Calculated properties

Crystal & Space group & Method & Resistivity–mean free path product along the worst axis [×10⁻¹⁶ Ω m²] \\
\hline
Y$_{2}$ScZrSb$_{4}$ & P2/m, monoclinic & r2SCAN+rVV10 & 26.9 \\